DFT results

interfacial tin impurity on germanium lattice sites, NiGe(010) on Ge(001), 1.55×10¹⁴ cm⁻² by HSE (remark: an idealized interface; the same calculation in r2SCAN failed its lab check) => segregation energy (from the interior of Ge) -0.36 eV, segregation energy (from the interior of NiGe) -0.36 eV, partition energy (inside NiGe less inside Ge) 0.01 eV
Na as an interstitial at the interface of GaAs on Ge(110), 1.46×10¹⁴ per cm² by r²SCAN => segregation energy (from the interior of Ge) -0.14 eV, segregation energy (from the interior of GaAs) -0.13 eV, partition energy (inside GaAs less inside Ge) 0.00 eV
F as an interstitial at the interface of Ge on Si(110), 1.59×10¹⁴ per cm² by HSE => segregation energy (from the interior of Si) 0.04 eV, segregation energy (from the interior of Ge) -0.07 eV, partition energy (inside Ge less inside Si) 0.10 eV
Sb_Si at the β-Si3N4/Si(111) interface, 1.95×10¹⁴ cm⁻² by HSE (remark: a nearly equal site gives another shift; an idealized interface; this method failed its lab check) => segregation energy (from the interior of Si) -0.49 eV, segregation energy (from the interior of β-Si3N4) -6.08 eV, partition energy (inside β-Si3N4 less inside Si) 5.60 eV, potential step from the dopant (rise of Si3N4's bands against Si's) 0.00 eV
substitutional Ge on the Si site at the CoSi2(001)/Si(001) interface, sevenfold structure, 0.84×10¹⁴ cm⁻² by r²SCAN (remark: the contact is strongly strained; an idealized interface; this method failed its lab check) => segregation energy (from the interior of Si) -0.02 eV, segregation energy (from the interior of CoSi2) -0.69 eV
Ga in place of Si at the interface of SiO2 on Si(111), abrupt model, 1.95×10¹⁴ per cm² by HSE (remark: a nearly equal site gives another shift; an idealized interface; this method failed its lab check) => segregation energy (from the interior of Si) -0.23 eV
interfacial aluminum impurity on silicon lattice sites, Sc3Si5(11-20) on Si(001), 1.12×10¹⁴ cm⁻² by r²SCAN (remark: a nearly equal site gives another shift; the reference site may not be converged; an idealized interface; this method failed its lab check) => segregation energy (from the interior of Si) -1.08 eV, segregation energy (from the interior of Sc3Si5) 0.16 eV, partition energy (inside Sc3Si5 less inside Si) -1.24 eV
Te in place of Si at the interface of NiSi(010) on Si(001), 0.84×10¹⁴ per cm² by r²SCAN (remark: a nearly equal site gives another shift; an idealized interface; this method failed its lab check) => segregation energy (from the interior of Si) -1.37 eV, segregation energy (from the interior of NiSi) -1.38 eV, shift of the electron barrier (doped less clean) -0.21 eV
hydrogen at an interfacial interstitial position in the TiSi(010)/Si(110) contact, 0.8×10¹⁴ cm⁻² by r²SCAN (remark: the contact is strongly strained; an idealized interface; this method failed its lab check) => segregation energy (from the interior of Si) -1.79 eV, segregation energy (from the interior of TiSi) -0.39 eV
C in place of Si at the interface of NiSi2(111) on Si(111), type A, 1.95×10¹⁴ per cm² by r²SCAN (remark: another sort of site lies lower; a lone dopant may differ; an idealized interface; this method failed its lab check) => segregation energy (from the interior of Si) -0.12 eV, segregation energy (from the interior of NiSi2) -2.28 eV, partition energy (inside NiSi2 less inside Si) 2.17 eV, shift of the electron barrier (doped less clean) 0.08 eV
interfacial gallium impurity on germanium lattice sites, NiGe(010) on Ge(001), 1.55×10¹⁴ cm⁻² by r²SCAN (remark: an idealized interface; this method failed its lab check) => segregation energy (from the interior of Ge) -0.62 eV, segregation energy (from the interior of NiGe) -0.11 eV, partition energy (inside NiGe less inside Ge) -0.50 eV
interfacial antimony impurity on silicon lattice sites, Y3Si5(0001) on Si(111), 1.3×10¹⁴ cm⁻² by HSE (remark: a lone dopant may differ; an idealized interface; the same calculation in r2SCAN failed its lab check) => segregation energy (from the interior of Si) -0.79 eV, segregation energy (from the interior of Y3Si5) 0.57 eV, partition energy (inside Y3Si5 less inside Si) -1.37 eV, shift of the electron barrier (doped less clean) -0.13 eV